- Sc6Ga2CO in Fm-3m: r2SCAN states at the Fermi level per eV per atom of its element (Sc 3d) 0.70, states at the Fermi level per eV per atom of its element (Ga 4s) 0.001, states at the Fermi level per eV per atom of its element (Ga 4p) 0.008, states at the Fermi level per eV per atom of its element (C 2p) 0.026, states at the Fermi level per eV per atom of its element (O 2p) 0.021
- Rh₆BSb₂ in C2/m: r2SCAN states at the Fermi level per eV per atom of its element (Rh 4d) 0.99, states at the Fermi level per eV per atom of its element (B 2p) 0.011, states at the Fermi level per eV per atom of its element (Sb 5s) 0.046, states at the Fermi level per eV per atom of its element (Sb 5p) 0.063
- Pt₃Cu₄ in Imm2: r2SCAN states at the Fermi level per eV per atom of its element (Pt 5d) 0.85, states at the Fermi level per eV per atom of its element (Cu 3d) 0.20
- CaRhIn in Pnma: r2SCAN states at the Fermi level per eV per atom of its element (Ca 3d) 0.26, states at the Fermi level per eV per atom of its element (Rh 4d) 0.49, states at the Fermi level per eV per atom of its element (In 5s) 0.065, states at the Fermi level per eV per atom of its element (In 5p) 0.54